Computed values

According to DFT-r2SCAN, K4CaPu3O12 (Im-3m, #229) has a net magnetic moment μ of 0.30 μB/atom. At the r²SCAN+rVV10 level, PtZr6Br15 (Im-3m) shows a formation energy from the elements of -1.54 eV atom⁻¹. At the DFT-r2SCAN level, ordered ScSe0.5S0.5 (P63/mmc, #194) (spin-orbit: if heavy) shows a r2SCAN resistivity of a square wire of width 8 nm at room temperature, including any spin-orbit correction of 58.5 μΩ cm. At the DFT-r2SCAN level, TaVRu (P4/nmm, #129) shows a real part ε1 of the complex permittivity for 633 nm light of 9.1 and an imaginary relative permittivity (2nk) at 633 nm of 33. According to DFT-r2SCAN, the (40-1) surface of ScGa2RhO6 (Cm) has an E_surf of 1.58 J m⁻². At the HSE06 + spin-orbit coupling level, hole carriers in strontium hydroxide (Pnma, #62) shows a thermoelectric power at 600 K and a carrier density of 1e+18 cm⁻³ of 793 μV/K, a thermoelectric power at 600 K and a carrier density of 1e+19 cm⁻³ of 595 μV/K, a thermoelectric power at 600 K and a carrier density of 1e+20 cm⁻³ of 397 μV/K and a thermoelectric power at 600 K and a carrier density of 1e+21 cm⁻³ of 204 μV/K. At the DFT-r2SCAN level, CsIrS2 (R-3m, #166) shows a calculated minimum vertical gap between the valence and conduction bands of 1.68 eV and a bandgap calculated with spin–orbit coupling (SOC) of 1.50 eV. According to DFT-r2SCAN, LaMnOTe2 (C2/m) (at 300 K) (remark: metallic, and in good metals electrons carry most of the heat; the lattice part leaves out scattering by electrons, so may be too high) has a lattice thermal conductivity κL in the a direction of 1.5 W/mK, a lattice contribution to the b-axis thermal conductivity of 3.5 W/mK and a κL,c of 1.2 W/mK. At the r²SCAN+rVV10 and r²SCAN level, Ba5SrTe6 (C2/m, #12) shows a hole–LO-phonon Fröhlich coupling αh of 2.03, a hole polaron binding energy of 37 meV, a m_pol (holes) of 0.95 mₑ and an average LO phonon energy of 18 meV. At the DFT-r2SCAN level, ordered Zr0.5Ti0.5Ta2Mo3 (C2/m, #12) (pressurized to 2.5 GPa) shows an atomic volume of 16.6 Å³/atom. According to r²SCAN+rVV10, C5H9N5S (P21/c) has a distance to the convex hull of 107 meV atom⁻¹, an energy of cohesion of 4.47 eV atom⁻¹ and a volumetric mass density of 1.62 g/cc. According to DFT-r2SCAN, Ni2Pt6Al (P42/mnm) has a formation energy from the elements of -0.39 eV atom⁻¹. At the r²SCAN+rVV10 and r²SCAN level, ThRhSb (F-43m) (remark: signs depend on the cell's orientation) shows an e14 component of the piezoelectric stress tensor of 0.26 C m⁻². At the DFT-r2SCAN level, Ba2CaAu4Ge3 (P-4m2, #115) shows an interband contribution to ε2 at 3 eV of 11 and an interband contribution to ε2 at 5 eV of 6.1. At the r²SCAN+rVV10 level, Cd4PTe2I (Pmn21, #31) shows a volumetric mass density of 5.41 g/cc, a decomposition energy (negative if stable) of 13 meV atom⁻¹ and an energy of cohesion of 2.34 eV atom⁻¹. At the DFT-r2SCAN level, Sc2Rh4Ni2BC (P4/mmm) (1 + 1 superlattice) shows an atomic volume of 12.9 Å³/atom. According to DFT-r2SCAN, Cr2As3 (C2/m) has an elastic shear modulus of 60.8 GPa, an E-modulus of 147 GPa, a Poisson ratio (ν) of 0.21, a volumetric mass density of 6.33 g/cc, a B of 84.6 GPa and a universal anisotropy of 0.90. According to DFT-r2SCAN, Cs5Ge2TeS6 (C2/m, #12) has a bulk modulus K of 11 GPa. According to DFT-r2SCAN, KSiF6 (R-3m) has a TC of 64 K, a T_MFA of 184 K, a Curie–Weiss temperature of 184 K and a magnon bandwidth W of 910 meV. At the DFT-r2SCAN level, D03 TaW3 shows a phonon cutoff frequency of 215 cm^-1, a mean phonon frequency of 162 cm^-1, a Debye temperature from the mean phonon frequency of 311 K, a max. phononic bandgap width of 0 cm^-1, a zero-point energy of 30.2 meV atom⁻¹ and a gravimetric heat capacity at constant volume (298 K) of 0.129 J/(g K). At the r²SCAN+rVV10 level, amorphous 59HfO2-35ZrO2-6BaO (mol%) (remark: a learned potential made the glass) shows a specific mass of 7.75 g/cc. At the DFT-r2SCAN level, the (100) surface of Fe2NiSi3 (Cmmm) shows a work function of 4.77 eV. At the DFT-r2SCAN level, CaRe4Si2 (P42/mnm) shows a net magnetic moment μ of 0.00 μB/atom. At the r²SCAN with the gap of HSE06, with independent particles level, ordered CuIn0.5Al0.5Se0.5S1.5 (P1, #1) shows a n_max at 1310 nm of 2.61.